DFT results

Q: What does r²SCAN give for BiDyBa2O6 (C2/m)?
A: The volume of the unit cell (20 atoms) is 317.8 Å³ and the volume per atom is 15.89 Å³.

Task: estimate the r²SCAN result for Zn2ReLa (P4/mmm).
Answer: volume of the unit cell 74.90 Å³ and number of atoms in the cell 4

Task: estimate the GGA-PBEsol result for NiCoFe2 (Pmmm).
Answer: volume of the unit cell (Z = 1) 43.03 Å³

Task: estimate the GGA-PBEsol result for VNbO5 (P4/nmm).
Answer: volume of the unit cell 186.2 Å³ and number of formula units Z 2

Q: What does MACE-MPA-0 (machine-learned potential) give for GaAlIn2Te4 (I-42m)?
A: The volume of the unit cell is 527.2 Å³ and the number of atoms in the cell is 16.

Q: What does GFN1-xTB (tight binding) give for WV4C4 (I4/m)?
A: The volume of the unit cell (18 atoms) is 167.0 Å³ and the volume per atom is 9.279 Å³.

Q: What does HSE give for HfSnSi2O8 (Cmm2)?
A: The volume of the unit cell is 237.9 Å³ and the number of atoms in the cell is 24.

Q: What does rigid-ion Morse (force field) give for Zn5MgO6 (C2)?
A: The volume of the unit cell is 281.5 Å³ and the number of atoms in the cell is 24.

Q: What does GGA-PBEsol give for NbTa5Si4 (P4/m)?
A: The volume of the unit cell is 154.9 Å³, the number of formula units Z is 1 and the volume per atom is 15.49 Å³.

Q: What does DFT-LDA give for CdSe (P3221)?
A: The volume of the unit cell is 140.9 Å³ and the number of atoms in the cell is 6.

Q: What does r2SCANh give for PtLi2S3 (P-31m)?
A: The volume of the unit cell (12 atoms) is 194.6 Å³.

Task: estimate the HSE result for MnFeAu4Pd3 (Cm).
Answer: volume of the unit cell 290.9 Å³, number of atoms in the cell 18 and volume per atom 16.16 Å³

Task: estimate the MACE-MPA-0 (machine-learned potential) result for Sn2SbBr (R-3m).
Answer: volume of the unit cell (hexagonal axes, Z = 3) 384.9 Å³ and volume per atom 32.08 Å³

Q: What does r²SCAN give for GaIn3Ir4B2 (C2)?
A: The volume of the unit cell (20 atoms) is 308.0 Å³.

Task: estimate the r2SCAN+rVV10 result for NbInCa2O6 (P21/c).
Answer: volume of the unit cell (Z = 2) 247.6 Å³

Q: What does r²SCAN give for CdAg2SiS4 (I-42m)?
A: The volume of the unit cell (Z = 2) is 356.5 Å³ and the volume per atom is 22.28 Å³.

Task: estimate the MACE-MPA-0+D3(BJ) (machine-learned potential) result for TiBaO2S (Pmm2).
Answer: volume of the unit cell 87.69 Å³ and number of atoms in the cell 5

Task: estimate the MACE-MPA-0 (machine-learned potential) result for Cu2NiBa (R3m).
Answer: volume of the unit cell (hexagonal axes) 260.4 Å³ and number of formula units Z 3

Task: estimate the r2SCAN+rVV10 result for Ba2Bi2O7 (Imma).
Answer: volume of the unit cell (Z = 4) 715.0 Å³

Q: What does PET-MAD-S 1.6 (machine-learned potential) give for PbGeSi4N8 (R3m)?
A: The volume of the unit cell (hexagonal axes, 42 atoms) is 404.8 Å³ and the volume per atom is 9.638 Å³.

Task: estimate the r²SCAN result for Bi2PdZr6 (P-62m).
Answer: volume of the unit cell (Z = 1) 204.9 Å³ and volume per atom 22.77 Å³

Q: What does r²SCAN give for MgSrSF2 (P4mm)?
A: The volume of the unit cell is 87.30 Å³ and the number of formula units Z is 1.

Task: estimate the HSE result for Sr3STe2 (I4/mmm).
Answer: volume of the unit cell (12 atoms) 412.1 Å³

Q: What does r2SCAN+rVV10 give for GeClF (Pnma)?
A: The volume of the unit cell (Z = 4) is 229.7 Å³ and the volume per atom is 19.14 Å³.

Q: What does GGA-PBEsol give for Pt3ZnMgSi (R3m)?
A: The volume of the unit cell (hexagonal axes) is 279.8 Å³ and the number of atoms in the cell is 18.

Task: estimate the r²SCAN result for Lu3Mn3Ga2Si (P-62m).
Answer: volume of the unit cell (Z = 1) 168.8 Å³

Task: estimate the r²SCAN result for Al2Zn2Pm (I4/mmm).
Answer: volume of the unit cell 187.6 Å³ and number of formula units Z 2

Q: What does GGA-PBEsol give for CaCd3Zn (I4mm)?
A: The volume of the unit cell (10 atoms) is 226.8 Å³.

Task: estimate the GGA-PBEsol result for Ag3CuGe2S6 (P1).
Answer: volume of the unit cell 247.5 Å³, number of atoms in the cell 12 and volume per atom 20.63 Å³

Q: What does WC give for AgCuMg (Imma)?
A: The volume of the unit cell (12 atoms) is 197.1 Å³ and the volume per atom is 16.42 Å³.

Q: What does GGA-PBEsol give for GaSb?
A: The volume of the unit cell (Z = 4) is 228.3 Å³.

Task: estimate the r²SCAN result for W3Ba6O14 (P3).
Answer: volume of the unit cell 417.6 Å³ and number of atoms in the cell 23